First-principles data

formula & symmetry & case & method & result & experimental value \\
\hline
Rb4HCl2Br & P2/m & - & G0W0+BSE & binding energy of the lowest direct exciton 1.419 eV; energy of the lowest bright exciton 5.133 eV; refractive index at 589 nm with excitons 1.625 & - \\
SrBi2PbO6 & R3, No. 146 & - & HSE06+BSE & binding energy of the lowest direct exciton 0.660 eV; energy of the lowest bright exciton 2.462 eV; onset of strong absorption (10 per μm) 2.648 eV & - \\
SrZnSi2O6 & R-3, No. 148 & - & HSE06+BSE & binding energy of the lowest direct exciton 0.667 eV; refractive index at 589 nm with excitons 1.782 & - \\
ordered Si0.5Ge0.5O2 & C2221, No. 20 & - & HSE06+BSE & binding energy of the lowest direct exciton 1.203 eV; energy of the lowest bright exciton 5.576 eV; refractive index at 589 nm with excitons 1.645 & - \\
BaYF5 & P4/mmm, No. 123 & (001) in-plane biaxial strain of -2.25% & HSE06+BSE & binding energy of the lowest direct exciton 1.194 eV; refractive index at 589 nm with excitons 1.691 & - \\
MgSnP2O8 & C2/m, No. 12 & (010) in-plane biaxial strain of -1% & HSE06+BSE & binding energy of the lowest direct exciton 0.702 eV; refractive index at 589 nm with excitons 1.792 & - \\
SnCaF4 & P4/mmm, No. 123 & - & HSE06+BSE & binding energy of the lowest direct exciton 1.046 eV; energy of the lowest bright exciton 4.006 eV; refractive index at 589 nm with excitons 1.970 & - \\
magnesium hexafluorozirconate & C2/m, No. 12 & - & HSE06+BSE & binding energy of the lowest direct exciton 3.655 eV; energy of the lowest bright exciton 6.568 eV; refractive index at 589 nm with excitons 1.485 & - \\
CsSbCl6 & R-3 & - & HSE06+BSE & binding energy of the lowest direct exciton 2.109 eV; energy of the lowest bright exciton 1.965 eV & - \\
SiCl3 & R-3, No. 148 & 1.5 GPa & HSE06+BSE & binding energy of the lowest direct exciton 1.695 eV; energy of the lowest bright exciton 4.745 eV; onset of strong absorption (10 per μm) 4.875 eV; reflectance at 589 nm 9.103 %; refractive index at 589 nm 1.864 & - \\
K3Mg2F7 & I4/mmm, No. 139 & - & G0W0+BSE & binding energy of the lowest direct exciton 2.004 eV; energy of the lowest bright exciton 9.669 eV; onset of strong absorption (10 per μm) 9.466 eV; reflectance at 589 nm 2.839 %; refractive index at 589 nm 1.405; refractive index at 193 nm 1.475 & - \\
VS2H & R3m, No. 160 & - & G0W0+BSE & binding energy of the lowest direct exciton 0.138 eV; energy of the lowest bright exciton 2.930 eV; refractive index at 589 nm with excitons 3.972 & - \\
Si2H2Cl4 & P21/c & +1.5% uniaxial strain along [001] & HSE06+BSE & binding energy of the lowest direct exciton 1.732 eV; refractive index at 589 nm with excitons 1.830 & - \\
potassium zirconate & Cmmm, No. 65 & - & HSE06+BSE & binding energy of the lowest direct exciton 0.600 eV; refractive index at 589 nm with excitons 2.032 & - \\
RbAgCaH4 & I4mm, No. 107 & using the RbKCaH4 cell parameters & G0W0+BSE & binding energy of the lowest direct exciton 0.933 eV; energy of the lowest bright exciton 3.285 eV; refractive index at 589 nm with excitons 2.071 & - \\
RbAg2YCl6 & R-3, No. 148 & - & G0W0+BSE & binding energy of the lowest direct exciton 1.291 eV; energy of the lowest bright exciton 4.832 eV; refractive index at 589 nm with excitons 1.722 & - \\
YGaAl2N4 & Pmm2, No. 25 & using the ScGaAl2N4 cell parameters & HSE06+BSE & binding energy of the lowest direct exciton 0.368 eV; refractive index at 589 nm with excitons 2.426 & - \\
ordered Sn0.5Si0.5O2 & P312, No. 149 & (0001) in-plane biaxial strain of +3% & HSE06+BSE & binding energy of the lowest direct exciton 0.993 eV; refractive index at 589 nm with excitons 1.674 & - \\
delafossite YCuO2 & R-3m, No. 166 & - & G0W0+BSE & binding energy of the lowest direct exciton 0.934 eV; energy of the lowest bright exciton 3.296 eV; refractive index at 589 nm with excitons 2.413 & - \\
alpha-tellurium dioxide & P41212, No. 92 & (001) in-plane biaxial strain of +2% & HSE06+BSE & binding energy of the lowest direct exciton 0.495 eV; reflectance at 589 nm 18.44 %; refractive index at 589 nm 2.505 & unstrained TeO2 (P41212): refractive index 2.26 (at 633 nm) \\
wolframite-type scandium niobate & - & (001) in-plane biaxial strain of +1% & HSE06+BSE & binding energy of the lowest direct exciton 0.644 eV; energy of the lowest bright exciton 4.620 eV; refractive index at 589 nm with excitons 2.345 & - \\
anatase HfO2 & I41/amd & +1% uniaxial strain along [001] & HSE06+BSE & binding energy of the lowest direct exciton 0.580 eV; energy of the lowest bright exciton 5.825 eV; refractive index at 589 nm with excitons 2.071 & unstrained HfO2 (phase not stated): refractive index 1.95 (infrared) \\
C3H5N9 & P-1, No. 2 & - & HSE06+BSE & binding energy of the lowest direct exciton 1.496 eV; energy of the lowest bright exciton 3.643 eV; refractive index at 589 nm with excitons 1.786 & - \\
Rb3ScBr6 & R-3, No. 148 & - & HSE06+BSE & binding energy of the lowest direct exciton 1.942 eV; energy of the lowest bright exciton 3.330 eV; refractive index at 589 nm with excitons 1.909 & - \\
NbF5 & P4/n & - & HSE06+BSE & binding energy of the lowest direct exciton 3.687 eV; energy of the lowest bright exciton 4.767 eV; refractive index at 589 nm with excitons 1.618 & - \\
CH6N3O4Re & P-1 & at 6 GPa & HSE06+BSE & binding energy of the lowest direct exciton 1.329 eV; energy of the lowest bright exciton 3.415 eV; reflectance at 589 nm 10.18 %; refractive index at 589 nm 1.937 & - \\
RbH2SeI & Pmma, No. 51 & - & HSE06+BSE & binding energy of the lowest direct exciton 1.139 eV; refractive index at 589 nm with excitons 1.973 & - \\